| crystal | space group | functional | IS (119Sn) [mm/s] |
|---|---|---|---|
| Sn3IrPO4 | R3 | r2SCAN+rVV10, calibrated | 2.51 |
| PtSn3SiO4 | R3m | r2SCAN+rVV10, calibrated | 2.23 |